We ran DFT-r2SCAN on MgS4TbTm (Imma, #74) and found that its unit cell volume (Z = 4) is 681.8 Å³ and its volume per atom is 24.35 Å³.
When cubic GeO3Ti is calculated with DFT-PBE, the unit cell volume is 58.52 Å³ and the number of formula units Z is 1.
When GaPdRuZr (F-43m, #216) is calculated with HISS, the unit cell volume (Z = 4) is 250.7 Å³.
When Si (C2/m) is calculated with DFT-r2SCAN, the unit cell volume (12 atoms) is 258.2 Å³.
We ran DFT-PBE on AlB6TiV (R3m, #160) and found that its unit cell volume (hexagonal axes, 27 atoms) is 222.2 Å³.
We ran DFT-r2SCAN on KIrS2 (R-3m) and found that its unit cell volume (hexagonal axes) is 286.1 Å³, its number of formula units Z is 3 and its volume per atom is 23.84 Å³.
When La2Pd (Pnma, #62) is calculated with DFT-PBEsol, the unit cell volume (Z = 4) is 330.6 Å³.
We ran AM05 on AgSbSe2 (P3m1, #156) and found that its unit cell volume is 118.9 Å³, its number of formula units Z is 1 and its volume per atom is 29.73 Å³.
When NiPtSn (P21/m) is calculated with DFT-PBEsol, the unit cell volume is 95.42 Å³ and the number of formula units Z is 2.
We ran DFT-r2SCAN on NdCu3Ru4O12 (Im-3) and found that its unit cell volume is 414.4 Å³, its number of formula units Z is 2 and its volume per atom is 10.36 Å³.
We ran DFT-r2SCAN on Co5TaTi4 (P4/mmm, #123) and found that its unit cell volume is 135.8 Å³, its number of formula units Z is 1 and its volume per atom is 13.58 Å³.
We ran DFT-PBEsol on AsIn4PSb2 (Pm, #6) and found that its unit cell volume is 244.8 Å³, its number of atoms in the cell is 8 and its volume per atom is 30.60 Å³.
We ran DFT-PBEsol on BeS2Se2Zn3 (Pm, #6) and found that its unit cell volume is 155.0 Å³ and its number of formula units Z is 1.
When BHgKO3 (P21/m, #11) is calculated with DFT-r2SCAN, the unit cell volume (Z = 2) is 185.0 Å³.
When Cu2AlGaTe4 (I-4) is calculated with r²SCAN-L, the unit cell volume is 439.8 Å³ and the number of atoms in the cell is 16.
When Ge2IrNi2Pd (P4mm, #99) is calculated with DFT (LDA), the unit cell volume is 77.30 Å³, the number of formula units Z is 1 and the volume per atom is 12.88 Å³.